Calculated properties

r2SCAN run on rhombohedral Cs₃Au₃As₂ (R3̄m, rhombohedral) finished: computed band-gap energy = 1.63 eV
r2SCAN run on orthorhombic Fe₇Co (Immm, orthorhombic) finished: computed band-gap energy = 0.00 eV
HSE06 run on monoclinic FrRbK₂Cl₄ (P2/m, monoclinic), on the lattice of CsRbK2Cl4 finished: computed band-gap energy = 6.00 eV
PBEsol run on monoclinic Cu₂CdSnSe₃Te (Cm, monoclinic) finished: computed band-gap energy = 0.00 eV